Calculated properties

* (Ga2O3)0.221(In2O3)0.207(SnO2)0.3(ZnO)0.271 glass: r²SCAN+rVV10 (remark: a learned potential made the glass) average Born effective charge of Ga 2.98 e, average Born effective charge of In 3.26 e, average Born effective charge of O -2.07 e, average Born effective charge of Sn 4.01 e, average Born effective charge of Zn 2.18 e
* amorphous Zr55Si36Ta9 oxide: r²SCAN+rVV10 (remark: a learned potential made the glass) average Born effective charge of O -2.21 e, average Born effective charge of Si 3.59 e, average Born effective charge of Ta 5.44 e, average Born effective charge of Zr 4.93 e